Computed values

Formula	Space group	Functional	Result
Au2Ga3In	P-4m2	r2SCAN	electrons per atom (filled shells, Ga 4s) 1.3; band centre from the Fermi level (filled shells, Ga 4s) -6.14 eV; electrons per atom (filled shells, Ga 4p) 2.0; band centre from the Fermi level (filled shells, Ga 4p) -3.80 eV
CoF4O2	P-1	r²SCAN+U+rVV10	electrons per atom (filled shells, Co 3d) 6.6; band centre from the Fermi level (filled shells, Co 3d) -4.97 eV; electrons per atom (filled shells, O 2p) 3.5; band centre from the Fermi level (filled shells, O 2p) -6.38 eV; electrons per atom (filled shells, F 2p) 5.6; band centre from the Fermi level (filled shells, F 2p) -2.76 eV
Ag2O10UW2	Pnma	r2SCAN	electrons per atom (filled shells, W 5d) 3.1; band centre from the valence band top (filled shells, W 5d) -5.34 eV; electrons per atom (filled shells, O 2p) 4.7; band centre from the valence band top (filled shells, O 2p) -3.64 eV
C10H5ClF2N2OS	P-1	r²SCAN+rVV10	electrons per atom (filled shells, F 2p) 5.2; band centre from the valence band top (filled shells, F 2p) -6.32 eV
C4H4CdN6S4	C2/c	r²SCAN+rVV10	electrons per atom (filled shells, H 1s) 0.5; band centre from the valence band top (filled shells, H 1s) -8.42 eV; electrons per atom (filled shells, S 3p) 4.2; band centre from the valence band top (filled shells, S 3p) -3.25 eV
TaPd6Cu3	P21/m	r2SCAN	electrons per atom (filled shells, Ta 5d) 3.6; band centre from the Fermi level (filled shells, Ta 5d) -3.61 eV; electrons per atom (filled shells, Pd 4d) 9.3; band centre from the Fermi level (filled shells, Pd 4d) -3.22 eV; electrons per atom (filled shells, Cu 3d) 9.8; band centre from the Fermi level (filled shells, Cu 3d) -2.21 eV
GaIr4La2Sb3	P-4m2	r2SCAN	electrons per atom (filled shells, Ga 4s) 1.2; band centre from the Fermi level (filled shells, Ga 4s) -6.83 eV; electrons per atom (filled shells, Ga 4p) 2.1; band centre from the Fermi level (filled shells, Ga 4p) -3.36 eV; electrons per atom (filled shells, Sb 5s) 1.4; band centre from the Fermi level (filled shells, Sb 5s) -10.68 eV
GaGePd2Sr	P4/nmm	r2SCAN	electrons per atom (filled shells, Pd 4d) 9.3; band centre from the Fermi level (filled shells, Pd 4d) -3.48 eV; electrons per atom (filled shells, Ga 4s) 1.3; band centre from the Fermi level (filled shells, Ga 4s) -6.31 eV; electrons per atom (filled shells, Ga 4p) 2.2; band centre from the Fermi level (filled shells, Ga 4p) -2.83 eV
CrCsNa2O4	I-42m	r²SCAN+U	electrons per atom (filled shells, Cs 5p) 5.9; band centre from the valence band top (filled shells, Cs 5p) -8.66 eV; electrons per atom (filled shells, Cr 3d) 4.0; band centre from the valence band top (filled shells, Cr 3d) -4.82 eV; electrons per atom (filled shells, O 2p) 5.0; band centre from the valence band top (filled shells, O 2p) -3.78 eV
La3O6Sc	Cmc2_1	r2SCAN	electrons per atom (filled shells, La 5d) 1.2; band centre from the valence band top (filled shells, La 5d) -1.72 eV; electrons per atom (filled shells, La 4f) 0.2; band centre from the valence band top (filled shells, La 4f) -0.85 eV; electrons per atom (filled shells, Sc 3d) 1.3; band centre from the valence band top (filled shells, Sc 3d) -1.57 eV
C14H21BrO3	P2_1	r²SCAN+rVV10	electrons per atom (filled shells, Br 4p) 5.1; band centre from the valence band top (filled shells, Br 4p) -1.63 eV
Au2CuSc	Pmmn	r2SCAN	electrons per atom (filled shells, Sc 3d) 2.0; band centre from the Fermi level (filled shells, Sc 3d) -2.71 eV; electrons per atom (filled shells, Cu 3d) 9.8; band centre from the Fermi level (filled shells, Cu 3d) -2.73 eV; electrons per atom (filled shells, Au 5d) 9.6; band centre from the Fermi level (filled shells, Au 5d) -5.06 eV
As5FY6	C2/m	r2SCAN	electrons per atom (filled shells, Y 4d) 2.0; band centre from the Fermi level (filled shells, Y 4d) -3.41 eV; electrons per atom (filled shells, As 4s) 1.5; band centre from the Fermi level (filled shells, As 4s) -11.31 eV; electrons per atom (filled shells, As 4p) 4.0; band centre from the Fermi level (filled shells, As 4p) -3.25 eV
C14H12BrNO2	Pc	r²SCAN+rVV10	electrons per atom (filled shells, C 2p) 2.7; band centre from the valence band top (filled shells, C 2p) -5.32 eV; electrons per atom (filled shells, H 1s) 0.7; band centre from the valence band top (filled shells, H 1s) -6.20 eV; electrons per atom (filled shells, O 2p) 4.4; band centre from the valence band top (filled shells, O 2p) -4.93 eV
P4Sn3	C2/m	r2SCAN	electrons per atom (filled shells, Sn 5s) 1.5; band centre from the Fermi level (filled shells, Sn 5s) -7.34 eV; electrons per atom (filled shells, Sn 5p) 2.1; electrons per atom (filled shells, P 3p) 3.6; band centre from the Fermi level (filled shells, P 3p) -3.68 eV
C13H16AuCl3N2	P-1	r²SCAN+rVV10	electrons per atom (filled shells, N 2p) 3.2; band centre from the valence band top (filled shells, N 2p) -6.20 eV; electrons per atom (filled shells, H 1s) 0.7; band centre from the valence band top (filled shells, H 1s) -5.45 eV; electrons per atom (filled shells, Au 5d) 9.5; band centre from the valence band top (filled shells, Au 5d) -1.86 eV
BiCsNaRb	P-3m1	r²SCAN+rVV10	electrons per atom (filled shells, Bi 6p) 4.7; band centre from the valence band top (filled shells, Bi 6p) -0.45 eV
La4SSe2Si	P2/m	r²SCAN+rVV10	electrons per atom (filled shells, La 5d) 2.0; electrons per atom (filled shells, La 4f) 0.2; band centre from the Fermi level (filled shells, La 4f) -2.21 eV; electrons per atom (filled shells, Si 3p) 3.0; band centre from the Fermi level (filled shells, Si 3p) -1.47 eV; electrons per atom (filled shells, Se 4p) 4.5
Ca2GaSn4	I4/mmm	r2SCAN	electrons per atom (filled shells, Sn 5p) 2.9; band centre from the Fermi level (filled shells, Sn 5p) -2.47 eV
Ca4SSeTe2	P2/m	r²SCAN+rVV10	electrons per atom (filled shells, S 3p) 5.4; band centre from the valence band top (filled shells, S 3p) -2.49 eV
CrGeO6V	P4_2nm	r²SCAN+U	electrons per atom (filled shells, Cr 3d) 4.0; band centre from the valence band top (filled shells, Cr 3d) -2.35 eV; electrons per atom (filled shells, Ge 4s) 0.6; band centre from the valence band top (filled shells, Ge 4s) -8.47 eV; electrons per atom (filled shells, Ge 4p) 0.9; band centre from the valence band top (filled shells, Ge 4p) -5.76 eV
Sc5RuIn4	P4/mmm	r2SCAN	electrons per atom (filled shells, Sc 3d) 1.9; band centre from the Fermi level (filled shells, Sc 3d) -1.67 eV; electrons per atom (filled shells, Ru 4d) 7.5; band centre from the Fermi level (filled shells, Ru 4d) -2.21 eV; electrons per atom (filled shells, In 5s) 1.2; band centre from the Fermi level (filled shells, In 5s) -5.94 eV
NaIn2VF6	R-3m	r²SCAN+U	electrons per atom (filled shells, F 2p) 5.6; band centre from the valence band top (filled shells, F 2p) -4.69 eV
Ca3Ce2N6Np	C2/m	r2SCAN	electrons per atom (filled shells, Ce 5d) 1.7; band centre from the valence band top (filled shells, Ce 5d) -2.74 eV; electrons per atom (filled shells, Ce 4f) 0.9; band centre from the valence band top (filled shells, Ce 4f) -1.70 eV; electrons per atom (filled shells, Np 6d) 1.7; band centre from the valence band top (filled shells, Np 6d) -2.81 eV